First-principles data

r²SCAN predicts that a dilute As solute in dicobalt nitride in Pnnm has a heat of solution of As of 1.90 eV, a heat of solution of As at saturation of 2.31 eV and a change of volume by one atom of As of 15.5 Å³.
r²SCAN gives a dilute As solute in Ni₃PtSi₄ in P2₁/m a heat of solution of As of 0.37 eV, a heat of solution of As at saturation of 0.72 eV, a change of volume by one atom of As of 3.7 Å³ and an excess of the heat at saturation over that from the element of 0.34 eV.